With DFT (PBE), we obtain for L12 titanium trialuminide a crystallographic density Dx of 3.39 g/cm3, a formation energy with respect to competing phases of 34 meV atom⁻¹, a crystal binding energy relative to isolated atoms of 4.26 eV per atom and a DOS at the Fermi level of 0.60 per eV per atom. Experiment gives TiAl3 (D0_22, I4/mmm) a density of 3.369 g/cm³.
Calculations on CoNiB (space group Fmmm) with r2SCAN meta-GGA yield a highest magnetic moment on any atom of 1.48 Bohr magnetons, a spontaneous magnetization of 0.00 T, an unsigned degree of spin polarisation at EF of 0.0 % and an energetic preference for ferromagnetism over the lowest-lying alternative ordering of -44 meV per magnetic atom.